DFT results

Compound	Symmetry	System	Theory	Theoretical band gap [eV]	experiment
Ag16ZnBe7Si8Te32	I-4	-	HSEsol	1.69	-
TiNbWRu3	P4mm	-	TM	0.00	-
LiTlSiO4	Pnma	-	r2SCAN	2.11	-
MgIr2Sn2	P-3m1	-	HSE06	0.00	-
VTaP2	P-3m1	-	r2SCAN	0.00	-
Hf2ZrFe	Cmc2_1	-	SG4	0.00	-
BaMgAg2V2O8	P-3	uniaxial strain ε = +0.8% along [0001]	HSE06	4.36	-
Sc5Cu2Al4	Pbam	-	r2SCAN	0.00	-
AsI	C2/m	-	HSE06	1.36	-
CaO	P6_3/mmc	-	M06-SX	4.41	CaO (Fm-3m): band gap 6.9 eV (direct, optical)
CdCl2-type NiO2	-	-	HSE06	2.57	-
Ca2SiTe4	I-42m	-	HSE06	2.18	-
CaZn(110) surface	Pm-3m	20.4 Å thick	HSE06	0.00	-
In2Se	Pnnm	-	HSE06	0.00	-
YNi2Ga(11-20) surface	R-3m	12.3 Å thick	AM05	0.00	-
Zr4RhZn	P4/mmm	-	r2SCAN	0.00	-
HgMg2Zn2STe4	P1	-	PBEsol	1.00	-
BaNi3Ir2O12	P-3	-	r2SCAN	0.42	-
Ta10W	C2/m	(001) surface, 6.2 Å film	HSE03	0.00	-
Al4NP2Sb	P-4m2	-	HSE06	0.80	-
chalcopyrite MgSnAs2	-	start: r²SCAN	GW (G₀W₀@r²SCAN)	1.49	-
zincblende BSb	-	r2SCAN-optimized structure	mTASK	1.09	-
Pt2CuAu	I4/mmm	-	HSE06	0.00	-
CaCuOTe	P4/nmm	-	MS-B86bl	0.00	-